Task: estimate the HSE06+BSE result for decane (C10H22) (P-1, triclinic) (under 2 GPa).
Answer: binding energy of the first direct exciton 1.510 eV, energy of the first bright exciton 7.178 eV and refractive index at λ = 589 nm from the Bethe–Salpeter equation 1.761